At the DFT (r2SCAN) level, SrCaZn4 in Imm2 shows a unit cell volume (12 atoms) of 264.5 Å³ and a volume per atom of 22.04 Å³. At the DFT (r2SCAN) level, Hf4FeCu3 in Pmmm shows a unit cell volume (Z = 1) of 132.2 Å³. At the r²SCAN+rVV10 level, NiCo2Si2 in P3m1 shows a cell volume V of 57.51 Å³ and a number of atoms in the cell of 5. According to DFT (PBEsol), TiMoCo4 in F-43m has a unit cell volume (Z = 4) of 278.7 Å³.